{"formula": "K3La2CeO6", "sg": "C2/m, monoclinic", "xc": "r2SCAN+U", "EFG Vzz (La) [×10²¹ V/m²]": 18.6, "(Vxx − Vyy)/Vzz at the La site": 0.00, "magnitude of the La quadrupole coupling constant [MHz]": 92.8, "highest La NQR frequency [MHz]": 19.9}
{"formula": "NaTlCaCl4", "sg": "Imma, orthorhombic", "xc": "r2SCAN+rVV10", "EFG Vzz (Ca) [×10²¹ V/m²]": 1.75, "(Vxx − Vyy)/Vzz at the Ca site": 0.59, "magnitude of the Ca quadrupole coupling constant [MHz]": 1.72, "highest Ca NQR frequency [MHz]": 0.356}
{"formula": "Nb8V2W", "sg": "C2/m, monoclinic", "xc": "r2SCAN", "EFG Vzz (V) [×10²¹ V/m²]": -0.55, "(Vxx − Vyy)/Vzz at the V site": 0.99, "magnitude of the V quadrupole coupling constant [MHz]": 0.695, "highest V NQR frequency [MHz]": 0.133, "EFG Vzz (W) [×10²¹ V/m²]": -4.16, "(Vxx − Vyy)/Vzz at the W site": 0.09}
{"formula": "KLaS2", "sg": "R-3m", "xc": "r2SCAN+rVV10", "EFG Vzz (K) [×10²¹ V/m²]": -1.06, "(Vxx − Vyy)/Vzz at the K site": 0.00, "magnitude of the K quadrupole coupling constant [MHz]": 1.54, "highest K NQR frequency [MHz]": 0.772, "EFG Vzz (La) [×10²¹ V/m²]": 5.76, "(Vxx − Vyy)/Vzz at the La site": 0.00}
{"formula": "FeGe(BO3)2", "sg": "P-1", "xc": "r2SCAN+U", "EFG Vzz (B) [×10²¹ V/m²]": 2.83, "(Vxx − Vyy)/Vzz at the B site": 0.01, "magnitude of the B quadrupole coupling constant [MHz]": 2.78, "highest B NQR frequency [MHz]": 1.39}
{"formula": "Y8PtIn2", "sg": "C2/m", "xc": "r2SCAN", "EFG Vzz (In) [×10²¹ V/m²]": 8.25, "(Vxx − Vyy)/Vzz at the In site": 0.14, "magnitude of the In quadrupole coupling constant [MHz]": 154, "highest In NQR frequency [MHz]": 25.6}
{"formula": "BaCu2Sb2", "sg": "C2/m, monoclinic", "xc": "r2SCAN", "EFG Vzz (Ba) [×10²¹ V/m²]": -0.66, "(Vxx − Vyy)/Vzz at the Ba site": 0.67, "magnitude of the Ba quadrupole coupling constant [MHz]": 3.74, "highest Ba NQR frequency [MHz]": 2.01, "EFG Vzz (Cu) [×10²¹ V/m²]": 1.71, "(Vxx − Vyy)/Vzz at the Cu site": 0.09}
{"formula": "Be3AlH9", "sg": "Cc, monoclinic", "xc": "r2SCAN", "EFG Vzz (Al) [×10²¹ V/m²]": -0.26, "(Vxx − Vyy)/Vzz at the Al site": 0.63, "magnitude of the Al quadrupole coupling constant [MHz]": 0.932, "highest Al NQR frequency [MHz]": 0.262}
{"formula": "RbSmHgTe3", "sg": "Cmcm, orthorhombic", "xc": "r2SCAN+rVV10", "EFG Vzz (Rb) [×10²¹ V/m²]": -0.38, "(Vxx − Vyy)/Vzz at the Rb site": 0.46, "magnitude of the Rb quadrupole coupling constant [MHz]": 1.22, "highest Rb NQR frequency [MHz]": 0.632}
{"formula": "Sc4RuAl", "sg": "F-43m, cubic", "xc": "r2SCAN", "EFG Vzz (Ru) [×10²¹ V/m²]": 5.81, "(Vxx − Vyy)/Vzz at the Ru site": 0.00, "magnitude of the Ru quadrupole coupling constant [MHz]": 64.6, "highest Ru NQR frequency [MHz]": 19.4, "EFG Vzz (Al) [×10²¹ V/m²]": 1.08, "(Vxx − Vyy)/Vzz at the Al site": 0.00}
{"formula": "C2H6Cd3I6N2O2", "sg": "Pnnm, orthorhombic", "xc": "r2SCAN+rVV10", "EFG Vzz (C) [×10²¹ V/m²]": 4.17, "(Vxx − Vyy)/Vzz at the C site": 0.53, "EFG Vzz (O) [×10²¹ V/m²]": -11.0, "(Vxx − Vyy)/Vzz at the O site": 0.84, "magnitude of the O quadrupole coupling constant [MHz]": 6.80, "highest O NQR frequency [MHz]": 1.85}
{"formula": "Na3CaEu2BiSb2", "sg": "Amm2, orthorhombic", "xc": "r2SCAN+rVV10", "EFG Vzz (Ca) [×10²¹ V/m²]": 1.96, "(Vxx − Vyy)/Vzz at the Ca site": 0.19, "magnitude of the Ca quadrupole coupling constant [MHz]": 1.94, "highest Ca NQR frequency [MHz]": 0.413, "EFG Vzz (Eu) [×10²¹ V/m²]": 10.6, "(Vxx − Vyy)/Vzz at the Eu site": 0.07}
{"formula": "HfAu3", "sg": "I4/mmm", "xc": "r2SCAN", "EFG Vzz (Hf) [×10²¹ V/m²]": 8.63, "(Vxx − Vyy)/Vzz at the Hf site": 0.00, "magnitude of the Hf quadrupole coupling constant [MHz]": 703, "highest Hf NQR frequency [MHz]": 151}
{"formula": "UFeGa", "sg": "P-62m", "xc": "r2SCAN", "EFG Vzz (Ga) [×10²¹ V/m²]": -2.84, "(Vxx − Vyy)/Vzz at the Ga site": 0.42, "magnitude of the Ga quadrupole coupling constant [MHz]": 11.7, "highest Ga NQR frequency [MHz]": 6.04}
{"formula": "Y6SeS5", "sg": "C2/m, monoclinic", "xc": "r2SCAN", "EFG Vzz (Se) [×10²¹ V/m²]": -0.60, "(Vxx − Vyy)/Vzz at the Se site": 0.02}
{"formula": "Sc4MgGa3", "sg": "R-3m", "xc": "r2SCAN", "EFG Vzz (Mg) [×10²¹ V/m²]": -0.27, "(Vxx − Vyy)/Vzz at the Mg site": 0.00, "magnitude of the Mg quadrupole coupling constant [MHz]": 1.31, "highest Mg NQR frequency [MHz]": 0.393}